Simulation summary

Yb3SbIBr2 (P4/mmm) / r2SCAN+rVV10 / solar-weighted absorptance of an optically thick sample 79 % / visible light transmittance of a 10 nm film 67 % / energy width ΔE of the hyperbolic window 0.00 eV / mean ε2 over 800–2500 nm (interband only, no Drude term) 4.9
C12H12N4O4Zn (P-1) / DFT-HSE06 / calculated energy gap 4.30 eV
AlCuAgPt (No. 47) / DFT (LDA) (remark: without LO-TO splitting) / highest optical phonon frequency at Γ 276 cm-1
AlCuNi3La (No. 10) / DFT-r2SCAN / second-order elastic constant C44 56.6 GPa / second-order elastic constant C55 46.5 GPa / second-order elastic constant C66 53.1 GPa / second-order elastic constant C15 -10.0 GPa / second-order elastic constant C25 7.0 GPa / second-order elastic constant C35 5.5 GPa
Pd4InCa3 (No. 229) / PET-OMAD-S (machine-learned potential) / ΔH_f -0.63 eV per atom
double perovskite YSr2SbO6, temperature: 600 K / DFT-r2SCAN / 50% quantile of the κ_L-weighted phonon frequency distribution for a 100 nm grain size 66 cm-1 / 90% quantile of the κ_L-weighted phonon frequency distribution for a 100 nm grain size 253 cm-1
Ga2InSb3 (No. 9) / r2SCAN+rVV10 / second-order elastic constant C11 97.5 GPa / second-order elastic constant C12 32.9 GPa / second-order elastic constant C13 26.3 GPa / second-order elastic constant C22 98.0 GPa / second-order elastic constant C23 26.5 GPa / second-order elastic constant C33 103 GPa
SrIrPdGaSn (P4/nmm), 193Ir Mössbauer spectrum / DFT-r2SCAN / Ir IS vs. Ir metal -0.35 mm/s
ZnGa0.5Rh1.5O4 (Fd-3m), random alloy / DFT-r2SCAN / ΔH_f -1.37 eV per atom
Ti2ScSr3O9 (No. 164) / DFT-r2SCAN / magnetization M 0.07 μB/atom
CoLa4O8 (No. 65) / r2SCAN+U shifted to the HSE06 gap / RI at 589 nm (along a) 2.34 / real part of the refractive index for E ∥ b at 589 nm 2.44 / index of refraction for c-polarized light (589 nm) 2.33
AgPd2Ca6 (No. 71) / DFT-r2SCAN / ΔH_f -0.41 eV per atom
Cr2BiNaO8 (No. 119) / DFT-r2SCAN / r2SCAN gap without SOC 2.56 eV
Cs3Cm(PO4)2 (No. 164) / DFT-r2SCAN / E_above_hull 0.0 meV/atom / cohesive energy per atom 5.24 eV per atom / density ρ 5.39 g/cm³ / total moment μ_tot 0.00 μB per formula unit / formation energy per atom including spin-orbit coupling -2.711 eV per atom
Al3RuSc10 (No. 194) / DFT-r2SCAN / mean Bader basin volume V_Bader of Sc 16.8 Å3 / mean Bader basin volume V_Bader of Ru 37.7 Å3 / mean Bader basin volume V_Bader of Al 33.3 Å3
Cr2BeO4 (No. 62), temperature: 300 K / r2SCAN+U / median phonon mean free path for heat conduction 140 nm / median v_g of heat-carrying phonons 5.0 km s⁻¹ / τ_median of heat-conducting phonons 26 ps
amorphous SrTiO3, oxygen monovacancy, site average / DFT-r2SCAN (remark: the same calculation in HSE06 failed its lab check; a learned potential made the glass) / charge-state transition level (2+/1+) referenced to the VBM 3.01 eV / charge-state transition level (1+/0) referenced to the VBM 3.25 eV / charge-state transition level (2+/0) referenced to the VBM 3.13 eV
Im-3 CoSb3(110) on R-3m RbLaSe2(10-14) / r2SCAN+rVV10 / shortest interatomic distance across the interface 2.31 angstrom
1T-NbS2 (P-3m1) / rev-vdW-DF2 / near-Fermi-level density of states (DOS, window half-width ≈ 0.4 eV) 0.532 states/eV per atom
HfSrBaO4 (No. 107) / DFT-r2SCAN / mean Bader basin volume V_Bader of Ba 23.5 Å3 / mean Bader basin volume V_Bader of Sr 17.9 Å3 / mean Bader basin volume V_Bader of Hf 9.6 Å3 / mean Bader basin volume V_Bader of O 15.2 Å3
Co2C (No. 58) / PBEsol+DMFT / largest paramagnetic-state d-shell local moment at long times 0.221 μ_B / largest instantaneous d-electron local moment 1.450 μ_B / quasiparticle mass enhancement 1.512
BaSr2SnO (P4/mmm) / SevenNet-0 (machine-learned potential) / ΔH_f -1.50 eV per atom
VTi2Ba3O9 (No. 12) / r2SCAN+U / Ba 5p orbital occupancy per atom 5.9 / normalized first moment of the occupied Ba 5p projected density of states about the VBM -10.89 eV / Ti 3d orbital occupancy per atom 2.0 / normalized first moment of the occupied Ti 3d projected density of states about the VBM -3.81 eV / V 3d orbital occupancy per atom 3.0 / normalized first moment of the occupied V 3d projected density of states about the VBM -3.28 eV
YCa3Se4 (No. 65) / r2SCAN+rVV10 / shear modulus 41.1 GPa / modulus of elasticity 101 GPa / negative ratio of transverse to axial strain 0.23 / density ρ 4.36 g/cm³ / B 61.4 GPa / universal anisotropy index (5G_V/G_R + K_V/K_R − 6) 0.73